First-principles data

orthorhombic Cu2GeSe3
functional: DFT (PBEsol)
volume of the conventional unit cell: 253.9 Å³
number of atoms in the cell: 12

wurtzite AlN
functional: RPBE+D3
conventional cell volume (4 atoms): 42.00 Å³

Li9B3Sb2 (Immm, no. 71)
functional: DFT (PBEsol)
volume of the unit cell (Z = 2): 427.0 Å³

CaPdAg (Imma, no. 74)
functional: PET-OMat-S (machine-learned potential)
unit-cell volume: 249.2 Å³
number of formula units Z: 4
volume per atom: 20.77 Å³

Ge2N2O (I4/mmm, no. 139)
functional: MS1
cell volume (10 atoms): 131.1 Å³

Na2(N3)Br (P21/c, no. 14)
functional: r2SCAN+rVV10
unit cell volume (12 atoms): 215.2 Å³

Li2SO4·H2O (P21, no. 4)
functional: DFT (r2SCAN)
unit cell volume: 204.6 Å³
number of formula units Z: 2
volume per atom: 10.23 Å³

BaSrBiZnO6 (F-43m, no. 216)
functional: DFT (r2SCAN)
conventional cell volume: 552.8 Å³
number of formula units Z: 4

ErMo2Al4 (I4/mmm, no. 139)
functional: DFT (r2SCAN)
cell volume: 238.1 Å³
number of atoms in the cell: 14

K2SnH6 (Fm-3m, no. 225)
functional: MACE-MPA-0 (machine-learned potential)
volume of the unit cell (36 atoms): 565.8 Å³
volume per atom: 15.72 Å³

CsLiF2 (C2/c, no. 15)
functional: r2SCAN+rVV10
unit cell volume: 551.0 Å³
number of formula units Z: 8

Sc3Ga (Pm-3m)
functional: vdW-DF-cx
volume of the unit cell: 81.71 Å³
number of formula units Z: 1

AlNbO4 (I41md, no. 109)
functional: DFT (r2SCAN)
volume of the unit cell (Z = 4): 247.2 Å³

wurtzite AlSb (P63mc)
functional: revTPSS
volume of the conventional unit cell: 118.0 Å³
number of formula units Z: 2

GeF2 (P41212, no. 92)
functional: DFT (PBEsol)
unit cell volume: 190.9 Å³
number of atoms in the cell: 12

wadsleyite-type Zn2SiO4
functional: rigid-ion Morse (force field)
unit cell volume (Z = 8): 535.7 Å³

BaAu2Si2 (I4/mmm)
functional: hybrid DFT (HSE06)
conventional cell volume: 211.4 Å³
number of formula units Z: 2
volume per atom: 21.14 Å³

LiSr2Be2N3 (Immm, no. 71)
functional: r2SCAN+rVV10
conventional cell volume (16 atoms): 233.1 Å³

Ag3PTe4 (Pmn21, no. 31)
functional: r2SCAN+rVV10
unit-cell volume (Z = 2): 475.2 Å³

Ba4Mo8N17 (P312, no. 149)
functional: DFT (PBEsol)
unit cell volume (Z = 1): 469.5 Å³

Be5PtTe6 (P42/mmc, no. 131)
functional: DFT (r2SCAN)
unit cell volume (Z = 2): 557.8 Å³

SbGaS3 (R3c, no. 161)
functional: PET-OMat-S (machine-learned potential)
unit cell volume (hexagonal axes, Z = 6): 688.4 Å³

Cu7TiV8O32 (P1, no. 1)
functional: r2SCAN+U+rVV10
unit cell volume: 511.7 Å³
number of atoms in the cell: 48

Co3Cu2 (P-3m1, no. 164)
functional: MACE-MPA-0 (machine-learned potential)
cell volume: 113.1 Å³
number of formula units Z: 2
volume per atom: 11.31 Å³

YZn2SbO6 (R3)
functional: DFT (r2SCAN)
unit cell volume (hexagonal axes): 357.1 Å³
number of formula units Z: 3

Ag2CuSn (Pmn21, no. 31)
functional: PET-OMat-S (machine-learned potential)
conventional cell volume: 142.6 Å³
number of atoms in the cell: 8
volume per atom: 17.83 Å³

GaPO2S2 (C2, no. 5)
functional: DFT (r2SCAN)
unit cell volume (12 atoms): 226.7 Å³
volume per atom: 18.89 Å³

NbWMn4AlSi (R3m, no. 160)
functional: r2SCAN+rVV10
unit cell volume (hexagonal axes, 24 atoms): 298.8 Å³

Ba3Mg7Zn2 (R-3m, no. 166)
functional: DFT (r2SCAN)
unit-cell volume (hexagonal axes, Z = 3): 1066 Å³

KOs2O6 (Fd-3m)
functional: r2SCANh
unit cell volume: 1019 Å³
number of formula units Z: 8

cubic FeZrF6
functional: DFT (PBE)
volume of the unit cell: 553.6 Å³
number of atoms in the cell: 32

Bi-I
functional: DFT (PBEsol)
volume of the conventional unit cell (hexagonal axes): 206.5 Å³
number of atoms in the cell: 6